As measured, Sc2S3 (Fddd) has a band gap of 2.8 eV.
Task: estimate the HSE result for Sc2S3 in No. 167.
Answer: computed band gap 2.59 eV

Task: estimate the r2SCAN+rVV10 result for Y6PTe3Se2 in No. 12.
Answer: permittivity at 633 nm (ε1) -1.4 and permittivity at 633 nm (ε2) 6.9

Task: estimate the HSE result for the V_O defect in Bi2Mo3O12 in No. 14 (4e Wyckoff site, (x, y, z) = (0.3, 0.03, 0.91)) (remark: further charges may be stable).
Answer: transition level above valence band (+2/+1) 2.33 eV and transition level below conduction band (+2/+1) 1.36 eV

Task: estimate the r2SCAN + SOC result for holes in AgSn2As3 in No. 9 (remark: The undoped crystal's own electrons and holes change the coefficient by 10 μV/K or more up to 10¹⁹ per cm³ at 300 K, up to 10²⁰ at 600 K and up to 10²⁰ at 900 K, and the second set's often at heavier doping and lower temperature too. Those values, of which some even have their sign reversed, hang on the overlap, and on giving electrons and holes the same relaxation time. r2SCAN can close a real gap. HSE06 gives these bands a gap of 0.04 eV).
Answer: Seebeck coefficient at 600 K (doping 1e+18 per cm³) -24 μV/K, Seebeck coefficient at 600 K (doping 1e+19 per cm³) -3 μV/K, Seebeck coefficient at 600 K (doping 1e+20 per cm³) 97 μV/K and Seebeck coefficient at 600 K (doping 1e+21 per cm³) 51 μV/K